Sr₃Sc₂O₇ (I4/mmm) by DFT-r2SCAN => unit cell volume (24 atoms) 347.3 Å³
Ba₃PbMg₂F₁₂ (Amm2) by DFT-PBEsol => unit cell volume (Z = 2) 522.6 Å³
PrCo₄As₁₂ (Im3̄) by DFT-r2SCAN => unit cell volume (34 atoms) 580.4 Å³, volume per atom 17.07 Å³
FeIr8 (I4/mmm) by DFT-r2SCAN => unit cell volume 252.2 Å³, number of formula units Z 2
Zr₈Ge₈Sb₂AsTe₅ (Pmm2) by DFT-r2SCAN => unit cell volume (24 atoms) 532.6 Å³, volume per atom 22.19 Å³
Fe2Al2O5(OH)3 (Pm) by r2SCAN+rVV10 => unit cell volume 124.2 Å³, number of formula units Z 1, volume per atom 8.280 Å³
Cr₃Pd₇ (C2/m) by DFT-r2SCAN (remark: not the ground state) => unit cell volume 296.0 Å³, number of formula units Z 2, volume per atom 14.80 Å³
Nb₈InSb (P4/m) by DFT-r2SCAN => unit cell volume (Z = 1) 188.0 Å³, volume per atom 18.80 Å³
wurtzstannite CZGeS by HSE06+D3 => unit cell volume 290.2 Å³, number of formula units Z 2, volume per atom 18.14 Å³
Ni₃Ga (I4/mmm) by DFT-r2SCAN => unit cell volume 88.45 Å³, number of formula units Z 2
N₂S₄O₄ (P1) by r2SCAN+D4 => unit cell volume (Z = 1) 164.5 Å³
Al₃InGa₂P₃As₃ (Cm) by GFN1-xTB (tight binding) => unit cell volume (Z = 2) 541.6 Å³
Ba2SrIr (Immm) by DFT-r2SCAN => unit cell volume 374.7 Å³, number of formula units Z 2
dolomite CaMg(CO3)2 (R-3) by vdW-DF-cx => unit cell volume (hexagonal axes) 321.0 Å³, number of formula units Z 3, volume per atom 10.70 Å³
Zn2SnGeO6 (R3) by MACE-MPA-0 (machine-learned potential) => unit cell volume (hexagonal axes) 324.4 Å³, number of atoms in the cell 30
LiMnIO6 (P312) by DFT-r2SCAN => unit cell volume (9 atoms) 100.3 Å³
Li2MoO4 (R-3) by B3LYP => unit cell volume (hexagonal axes) 1739 Å³, number of formula units Z 18, volume per atom 13.80 Å³
Fe2STe (P4mm) by rev-vdW-DF2 => unit cell volume (4 atoms) 74.46 Å³, volume per atom 18.62 Å³
Nb₂SiSTe (P3m1) by rev-vdW-DF2 => unit cell volume (5 atoms) 103.8 Å³
Ba3CeInS6 (R-3c) by r2SCAN+rVV10 => unit cell volume (hexagonal axes) 1792 Å³, number of formula units Z 6
B₄P₂AsSb (P3m1) by mBEEF => unit cell volume 108.7 Å³, number of atoms in the cell 8
Cs₂CoN (I4/mcm) by DFT-r2SCAN => unit cell volume (16 atoms) 578.9 Å³
Y₃Sc₂Mg (P4/mmm) by DFT-r2SCAN => unit cell volume (6 atoms) 172.4 Å³
Sn₃S (P6₃22) by mBEEF => unit cell volume 218.2 Å³, number of atoms in the cell 8